formula; space group; theory; result
ZnIn₂SnO₆; Pna2₁; r²SCAN+rVV10; atomic volume 12.5 Å3/atom
Mo2RhIr; Pmm2; r²SCAN; "unscreened plasma energy of the conduction electrons 6.82 eV; lowest principal unscreened plasma frequency 6.49 eV; energy of the lowest-lying plasmon 11.24 eV; total solar absorptance of an opaque surface 36 %; daylight transmittance of a 10 nm film 11 %; width of the energy range where the principal components of Re ε differ in sign 0.00 eV"